With MVS, we obtain for a (001) film of Sc3Ga2N5 (about 8 Å thick ({110} on the underlying cubic axes), with As for the outermost N) a vacuum work function of 4.44 eV. With r2SCAN, we obtain for the Ru7Co (11-20) surface (space group P-6m2) (5.4 Å slab) (remark: doubtful) a net magnetization of 0.44 Bohr magnetons per atom. With r2SCAN+U, we obtain for Ca2LaMn3O9 (space group Pnma) a N(E_F) of 0.13 per eV per atom. With r2SCAN, we obtain for a random alloy of Mo0.733W0.267B (space group Cmcm) an average volume per atom of 10.3 A^3/atom. Calculations on V2Ga3Al4 (space group C2/m) with r2SCAN yield an interband contribution to ε_2 at 0.5 eV of 25, an interband contribution to ε_2 at 0.75 eV of 21, an interband contribution to ε_2 at 1 eV of 23, an interband contribution to ε_2 at 1.25 eV of 27, an interband contribution to ε_2 at 1.5 eV of 30 and an interband contribution to ε_2 at 2 eV of 33. Calculations on lead incorporated on the bismuth sublattice (Pb_Bi) in tetragonal zircon BVO (space group I41/amd) with DD-RSH-CAM yield a transition level ε(+1/-1) measured from the VBM of 1.37 eV and a transition level ε(+1/-1) measured down from the CBM of 3.31 eV. With r2SCAN, we obtain for Na2Cu2Si4O11 (space group P-1) (at 300 K) a median v_g of heat-carrying phonons along the κ_max direction of 2.7 km s⁻¹ and a τ_median of heat carriers along the axis of largest κ of 3.3 ps. Calculations on TlV2(P2O7)2 (space group P-1) with r2SCAN+U yield a Curie temp. of 17 K, a MFA critical temperature T_c of 24 K, a Curie-Weiss temperature θ_CW of 20 K, a bandwidth of the spin-wave dispersion of 16 meV, a spin stiffness D of 34 meV Å² and an exchange stiffness constant of 0.15 pJ/m. Calculations on Pd3WS3Se2 (space group Cm) with r2SCAN yield a lowest optical phonon frequency at Γ (imaginary shown as negative) of 47.08 cm-1. Calculations on Ba6NiCu (space group P-31c) with r2SCAN yield a logarithmic derivative of the magnetic moment with respect to volume of 0.47 and a bulk modulus B of 11.8 GPa. With r2SCAN, we obtain for the thorium disilicide (20-21) surface (space group P6/mmm) a vacuum work function of 3.90 eV. With r2SCAN+rVV10, we obtain for BaSrMgS3 (space group Pnma) (at T = 300 K) a frequency below which phonons contribute 50% of κ_L of 41 cm-1 and a frequency below which phonons contribute 90% of κ_L of 148 cm-1. With HSE06+SOC, we obtain for BaAuSe3 (space group P21/m) a σ/τ (undoped, 300 K) of 230 ×10¹⁸ per Ω m s, a σ/τ (undoped, 600 K) of 230 ×10¹⁸ per Ω m s and a σ/τ (undoped, 900 K) of 230 ×10¹⁸ per Ω m s. Calculations on potassium pentafluoroantimonate(III) (space group Cmcm) with r2SCAN yield a r²SCAN energy gap without spin-orbit interaction of 5.29 eV. With OFR2, we obtain for Ru2VGe (space group Fm-3m) a net magnetization of 0.25 Bohr magnetons per atom. Calculations on V5Zn (space group C2/m) with r2SCAN yield a formation energy per atom of 0.01 eV atom⁻¹. With r2SCAN, we obtain for Mg4PdZn2 (space group R-3m) a Pd 4d partial density of states at the Fermi level per eV per Pd atom of 0.17 and a Zn 3d partial density of states at the Fermi level per eV per Zn atom of 0.003. With HSE06, we obtain for the AgTlS (010) surface (space group Pnma) (6.5 Å slab) a computed direct gap E_g,dir of 1.738 eV. With r2SCAN+SOC, we obtain for C8H12I2 (space group C2/c) a valence-band spin-splitting energy of 0.00 meV, a coefficient α of the SOC-induced valence-band spin splitting of 0.00 eV Å, a SOC-induced conduction-band spin splitting of 0.00 meV and a spin-splitting strength α in the conduction band of 0.00 eV Å. With r2SCAN, we obtain for Ta3WMn4 (space group Pmmm) a bare intraband plasma frequency ħω_p of 4.30 eV, a minimum unscreened plasma energy over polarizations of 3.72 eV, a lowest plasmon energy of 22.92 eV, a total solar absorptance of an opaque surface of 43 %, a visible light transmittance of a 10 nm film of 10 % and a hyperbolic window width of 0.00 eV. With r2SCAN, we obtain for LaAgW2O8 (space group P-1) a modulus of rigidity (G) of 36.2 GPa, an E-modulus of 94.3 GPa, a Poisson's ratio (μ) of 0.30, a mass per unit volume of 7.44 g/cm3, a bulk modulus B of 62.2 GPa and a Ranganathan–Ostoja-Starzewski anisotropy index of 2.7. With r2SCAN+rVV10, we obtain for Pb2RuO5 (space group I4mm) an energy separation between the two highest valence bands of 1.27 eV. In experiments on CrSi2 (P6222), the density is 4.988 g/cm³ (C40, X-ray). With LDA, we obtain for hexagonal chromium disilicide a mass per unit volume of 5.28 g/cm3 and a formation energy ΔE_cp relative to the most competing phases of 13 meV atom⁻¹. Calculations on BaAl4O7 (space group C2/c) with r2SCAN yield a single-axis rms displacement u_rms (Ba, 0 K) of 0.038 Å, a single-axis rms displacement u_rms (Al, 0 K) of 0.044 Å and a single-axis rms displacement u_rms (O, 0 K) of 0.057 Å. With r2SCAN+rVV10, we obtain for CH6N2OS (space group P21/c) a m_e* of 2.40 mₑ. With r2SCAN, we obtain for Cu2FeGeSe4 (space group I-42m) a K/μ of 2.45, a longitudinal speed of sound of 4.38 km s⁻¹, a shear sound velocity of 2.25 km s⁻¹, an average elastic wave velocity v_m of 2.52 km s⁻¹, a θ_Debye of 269 K and a minimum lattice contribution to the thermal conductivity of 0.64 W/(m·K). With r2SCAN+rVV10 with HSE06 band edges, we obtain for BaSnO3(100) [Pm-3m] on a SnO(001) [P4/nmm] substrate an E_v(BaSnO3) - E_v(SnO) of -2.65 eV and an E_c(BaSnO3) - E_c(SnO) of -0.31 eV. With HSE06, we obtain for InAl2N3 (space group P-3m1) a computed direct gap E_g,dir of 4.236 eV. With r2SCAN+rVV10, we obtain for PaOAt3 (space group C2/m) a minimum Pa–O interatomic distance of 2.22 Å and a minimum Pa–At interatomic distance of 3.00 Å. Calculations on Ca5NbO6 (space group C2/m) (+2.4% [100] uniaxial strain) with HSE06 yield a computed band gap E_g of 0.00 eV. With r2SCAN with HSE06 band edges, we obtain for nitrogen incorporated on the oxygen sublattice (N_O) in alpha-BaSn(PO4)2 (on the 8j site with fractional coordinates 0.02, 0.26, 0.31) a ZPL of the conduction-band-to-defect transition (initial charge state 0) of 3.26 eV, a Franck–Condon shift for electron capture at charge 0 of 1.38 eV, an average phonon energy ⟨ħω⟩ for electron trapping at a defect of charge 0 of 78 meV, a lower bound on the Huang–Rhys factor S for electron capture in charge state 0 of 17.7, a classical NMP barrier (e⁻ capture, initial charge state 0) of 0.64 eV and an E_em (radiative e⁻ capture, initial charge 0) of 1.89 eV. With r2SCAN, we obtain for Ti2IrGa3 (space group P63/mmc) an average atomic basin volume of titanium from Bader analysis of 10.9 Å³, an average atomic basin volume of iridium from Bader analysis of 22.5 Å³ and an average atomic basin volume of gallium from Bader analysis of 16.1 Å³.